Calculated properties

Cs2CaI4 (I4/mmm) by DFT (PBEsol) → frequency of the lowest Γ-point optical mode (negative values denote imaginary frequencies) 13.28 cm⁻¹